Calculated properties

When phosphorene monolayer in contact with PdBi2 is calculated with r2SCAN+rVV10, the unrelaxed interfacial cleavage energy is 0.430 J m-2, the interlayer distance is 3.398 Å, the work function Φ of the contact is 3.826 eV and the change in E_vac after adding the 2D layer is 0.546 eV.